Calculated properties

## rhombohedral InCr3Re2Se8 (space group R-3m)
r²SCAN results
cell volume (hexagonal axes): 920.6 Å³
number of atoms in the cell: 42
volume per atom: 21.92 Å³